r²SCANh run on Cu₁₆SbP₁₅N₃₂ in I4̄ finished: net magnetic moment = 0.00 μB per formula unit
DFT (r2SCAN) run on Sc₄SiSb in P2₁/m finished: magnetic moment per formula unit = 0.00 μB
WC run on Pt4VSi3 in Pm (remark: doubtful: it relaxed to a cell whose proportions differ from the given one's by over 8%; another spin order may be lower) finished: net magnetic moment per formula unit = 1.71 μB
hybrid DFT (HSE06) run on Re₂Hg₃O₈S₂ in R3̄m finished: net magnetic moment = 0.00 μB/formula unit
HISS run on NiPtAg₃Fe₅ in Pmm2 (remark: another spin order may be lower) finished: total spin moment = 17.07 μB per formula unit
hybrid DFT (HSE06) run on Mn₂CaAs₂ in P2₁/m (remark: doubtful: it relaxed to a cell whose proportions differ from the given one's by over 8%; another spin order may be lower) finished: magnetic moment = 9.99 μB per formula unit
DFT (r2SCAN) run on GaGeO₃ in P3̄1m finished: total spin moment = 0.00 μB per formula unit
DFT (LDA) run on CoPt in P4/nmm finished: net moment = 1.94 μB/formula unit
DFT (r2SCAN) run on Ni₄Co₂₅ in I4̄3m finished: magnetic moment per formula unit = 48.05 μB
vdW-DF-cx run on IrSbSe₄ in Pnma finished: total spin moment per formula unit = 0.00 μB
DFT (r2SCAN) run on PuCsCl₆ in Pmmn (remark: the magnetic order is undecided) finished: magnetic moment = 0.00 μB per formula unit
DFT (r2SCAN) run on Nb₇LiO₁₂ in P2₁/c finished: magnetic moment = 0.00 μB/formula unit